Calculated properties

Task: estimate the PET-OMAD-S (machine-learned potential) result for Ag2PbSSe2 (Cmc2_1) (remark: without LO-TO splitting).
Answer: top optical phonon 238 cm-1